Computed values

Crystal; Symmetry; Functional; CIELAB lightness; CIE a*; Color parameter b*; Chroma in the CIE L*a*b* colour space
RuHfSr2O6; Fm-3m, no. 225; r²SCAN; 43; -1; -10; 10
PtPd2Mg3Y3; P-62m, no. 189; r²SCAN; 81; -3; 11; 11
BiAuPd6; Fm-3m, no. 225; r²SCAN; 81; 3; 2; 3
AlZnCuSr; R3m, no. 160; r²SCAN; 77; -1; 7; 7
Pt3Pd2La; P6/mmm, no. 191; r²SCAN; 83; -1; 3; 3
SrCo2Al9; I41/amd; r²SCAN; 80; 1; 3; 3
TaZrTe4; C2/m, no. 12; r2SCAN+rVV10; 62; 7; 3; 8
SnNiGd; Pnma, no. 62; r²SCAN; 73; 0.00; 3; 3
Y8Si3AsTe3; R-3m, no. 166; r2SCAN+rVV10; 66; 6; 2; 6
CuPtRhTa; I-4m2, no. 119; r²SCAN; 77; -2; -2; 3
V2CrO6; P42/mnm, no. 136; r2SCAN+U; 54; 5; 2; 5
Zn5CuZr6; Immm, no. 71; r²SCAN; 79; -1; 4; 5